## TaRu7 (P-6m2), (10-11) surface, ending in half a plane of Ru over 2 Ru and TaRu
r²SCAN results
mean surface energy: 3.09 J/m²
mean tensile surface stress averaged over directions: 3.2 N/m

## C₁₀H₁₉Br₂N₃ (P2₁, no. 4)
r2SCAN+rVV10 results
theoretical least direct gap slope with log volume: -0.68 eV
hydrostatic bulk modulus: 12.2 GPa